Calculated properties

| Formula | Space group | System | Functional | Result |
|---|---|---|---|---|
| LaMg$_6$In$_6$(013) surface | Immm, orthorhombic | - | r2SCAN meta-GGA | surface energy 0.7 J/m² |
| Nb$_2$Pd$_9$Pt | P4/mmm, tetragonal | - | r2SCAN meta-GGA | nearest neighbours (Nb–Pd) 2.66 Å; nearest neighbours (Pd–Pd) 2.75 Å; nearest neighbours (Pd–Pt) 2.78 Å |
| Ba$_2$Fe$_2$P$_2$N | C2/m, monoclinic | - | r2SCAN meta-GGA | Curie Weiss temperature -1530 K |
| ZnN$_6$ | C2, monoclinic | +3% uniaxial strain along [100], other dimensions held | DFT (PBEsol) | lowest optical phonon at the zone centre (negative if imaginary) 56.17 cm⁻¹; mean electronic relative permittivity 3.006; long-wavelength refractive index (mean over directions) 1.734 |